formula & space group & case & theory & remark & result \\
\hline
Ba$_{3}$CrZr$_{2}$O$_{9}$ & C2/m, #12 & - & r2SCAN+U & - & energy above hull 34 meV/atom; density 6.33 g/cm³ \\
BiCo$_{2}$BP$_{2}$O$_{10}$ & P2$_{1}$/m, #11 & - & r2SCAN+U & - & largest atomic moment 2.63 μB; magnetisation 0.00 T; lead of parallel spins over the best other order -2 meV per magnetic atom \\
Pb$_{3}$SnS$_{4}$ & P2$_{1}$/m, #11 & - & SCAN+rVV10 & - & calculated band gap 0.95 eV \\
Pd(SeO$_{3}$)$_{2}$ & P2$_{1}$/c, #14 & (010) face, top layer O, then O, Se, O and Pd & r2SCAN & - & surface energy 0.97 J/m2 \\
Sr3AlV2O9 & P-3m1 & - & r2SCAN+U & - & resistivity times mean free path along worst axis 90.3 ×10⁻¹⁶ Ω m²; spin polarisation of current 100 % \\
AcMgAl$_{3}$ & I-4m2, #119 & - & r2SCAN & - & net moment 0.00 μB/atom \\
SrIn$_{2}$N$_{2}$ & P6$_{3}$/mmc, #194 & holes in the valence band & r2SCAN + SOC & The undoped crystal's own electrons and holes change the coefficient by 10 μV/K or more up to 10¹⁹ per cm³ at 900 K, and the second set's often at heavier doping and lower temperature too. Those values hang on the gap, and on giving electrons and holes the same relaxation time. r2SCAN usually makes a gap too narrow. HSE06 gives these bands a gap of 1.12 eV & highest power factor over relaxation time (300 K) 8.2 ×10¹⁰ W/(m K² s); highest power factor over relaxation time (600 K) 16 ×10¹⁰ W/(m K² s) \\
calcium ferrite-type NaMn$_{2}$O$_{4}$ & - & - & r2SCAN & - & net moment 0.00 μB/atom \\